HISS run on CeSnO4 (P4/mmm), -1.5% (001) biaxial strain finished: calculated Eg^dir = 3.481 eV, strain energy Es = 8.876 meV/atom, average in-plane stress (tensile positive) = -8.391 GPa
HISS+SOC run on Ti4WRu3 (P4/mmm) finished: electronic DOS in a window of about ±0.4 eV centered on the Fermi energy = 0.357 states/eV per atom
r²SCAN run on FeCo3Al4 (P4/mmm), neutral Co vacancy, site 1b at 0 0 0.5, Co-rich finished: defect formation enthalpy ΔHf = 1.41 eV
r²SCAN run on LuBO3(10-10) (P63/m) finished: specific surface energy = 1.38 J m-2
EAM (force field) run on WCuAl (Imma) finished: B0 = 171 GPa
HSE06 run on CaRh3Ga2 (P6/mmm) finished: minimum optical phonon frequency ω_min at the Γ point (imaginary modes negative) = 45.52 1/cm
r²SCAN run on KAgHfS3 (P21/m) finished: B0 = 36 GPa
r²SCAN+D4 run on CsCaP (P4/nmm), +1% (001) biaxial strain finished: minimum optical phonon frequency ω_min at the Γ point (imaginary modes negative) = 49.11 1/cm, direction-averaged optical dielectric constant = 5.269, directionally averaged long-wavelength refractive index = 2.296, optical birefringence (extraordinary minus ordinary) = -0.054
r²SCAN run on CsRbSeO3 (P-3m1) finished: EFG tensor eigenvalue Vzz for Cs = 3.43 ×10²¹ V/m², η of the EFG at Cs = 0.00, Cs quadrupolar coupling magnitude = 0.285 MHz, frequency of the uppermost Cs NQR line = 0.061 MHz, EFG tensor eigenvalue Vzz for Se = -32.5 ×10²¹ V/m², η of the EFG at Se = 0.00
r²SCAN+rVV10 run on I4/mcm Ni2B (211) with a Fm-3m PaN (100) overlayer finished: interfacial work of separation = 3.65 J m-2, smallest cross-interface atomic separation = 2.04 angstrom, contact potential difference (CPD) = -2.72 eV
r²SCAN run on Ni4RhBe4Si(100) (P4/m), spin-paired calculation finished: specific surface energy = 2.42 J m-2
PBEsol run on NaBO2 (Cmc21) finished: minimum optical phonon frequency ω_min at the Γ point (imaginary modes negative) = 58.41 1/cm
r²SCAN run on Mn2TaSi (Fm-3m) finished: formation energy per atom = -0.27 eV per atom
r²SCAN run on SrMgPd2Si2 (P-3m1) finished: hyperbolic window width = 0.73 eV, mean imaginary dielectric constant ε₂ due to interband transitions at wavelengths of 800 to 2500 nm = 20
r²SCAN+rVV10 and r²SCAN run on CdGaSbSe (R3m) (remark: signs depend on the cell's orientation) finished: piezoelectric coefficient e15 = -0.01 C m⁻², piezoelectric coefficient e22 = -0.02 C m⁻², piezoelectric coefficient e31 = -0.02 C m⁻², piezoelectric coefficient e33 = -0.08 C m⁻²
r²SCAN+rVV10 run on Ta0.43Zr0.35La0.22Ox glass (remark: a learned potential made the glass) finished: amorphous limit of thermal conductivity (Cahill–Pohl) at 300 K = 0.85 W/mK, Cahill minimum lattice thermal conductivity κ_min at high temperature = 0.94 W/mK, speed of sound (longitudinal) = 4.69 km/s, transverse elastic wave velocity = 2.40 km/s
r²SCAN+U run on La2MnFeO6 (P-1) finished: Mn quadrupolar coupling magnitude = 6.15 MHz, frequency of the uppermost Mn NQR line = 1.80 MHz, EFG tensor eigenvalue Vzz for Fe = 16.2 ×10²¹ V/m², η of the EFG at Fe = 0.54
r²SCAN+rVV10 run on C10H21ClCuN3Si (P-1) finished: formation energy per atom = -0.20 eV per atom
r²SCAN run on Bi2W3O10(TeO3)2 (C2/c) finished: clamped-ion dielectric permittivity ε(∞) = 5.25, vibrational part of the static dielectric constant = 28.2, optical refractive index = 2.29, Δn = 0.105, reflectivity below the band gap = 0.154, electronic polarisability = 44.8 Å³ per formula unit
r²SCAN run on VMn2Zn (P4/mmm) finished: average QTAIM charge of V = 0.52 e, average QTAIM charge of Mn = -0.03 e, average QTAIM charge of Zn = -0.46 e
r²SCAN run on NaYAs2O7 (C2), +2% uniaxial deformation along [100] finished: a-axis lattice constant = 7.265 angstrom, length of lattice vector b = 9.129 angstrom, unit cell dimension c = 4.930 angstrom, crystal density = 3.880 g/cc, average nearest-neighbor distance = 1.787 angstrom, distance from As to its farthest first-shell neighbor = 1.766 angstrom
PET-OMAD-S+D3(BJ) (machine-learned potential) run on CdZn2HgSeTe3 (Cm), +2% (001) biaxial strain finished: minimum optical phonon frequency ω_min at the Γ point (imaginary modes negative) = 20.05 1/cm
r²SCAN run on ZrTi3Fe4 (P4/mmm) finished: Im ε_inter at ħω = 3 eV = 19, Im ε_inter at ħω = 5 eV = 9.0
r²SCAN run on Cr4Al11 (P-1) finished: Cr–Al nearest-neighbor distance = 2.48 angstrom
r²SCAN+rVV10 run on 9R Li(01-12) (R-3m) finished: specific surface energy = 0.57 J m-2
r²SCAN run on HfTiZr2Ta4Ge4 (P4mm), superlattice with 2/2 periodicity finished: V/N = 18.2 Å³/atom
r²SCAN+rVV10 with HSE06 band edges run on Pnma YScO3(110) on P63/mmc WS2(0001) finished: VBO (film − the substrate) = -0.64 eV, CBO (film − the substrate) = 4.16 eV
r²SCAN run on Sr2Bi4Ti5O18 (P1) finished: average QTAIM charge of Sr = 1.63 e, average QTAIM charge of Bi = 1.98 e, average QTAIM charge of Ti = 2.31 e, average QTAIM charge of O = -1.26 e
TASK run on 4H-SiC, W-for-Si substitution (site 1 of 2), 1 out of 16 finished: net spin magnetisation per cell = 2 μB, maximum site-projected spin moment = 1.379 μB
r²SCAN run on VPdAu (C2/c) (remark: metallic, and in good metals electrons carry most of the heat) finished: B/G = 2.53, longitudinal wave velocity = 4.34 km/s, shear sound velocity = 2.21 km/s, average sound velocity = 2.48 km/s, TD = 296 K, theoretical minimum κL = 0.79 W/mK
r²SCAN run on FeAl2 (Cmcm) finished: MFA critical temperature Tc = 550 K, Weiss temperature = 550 K
r²SCAN run on SrNbO3 (R-3c) finished: CIELAB lightness = 61, colour parameter a* = 50, b* = 67, colour coordinate C* (CIELAB) = 84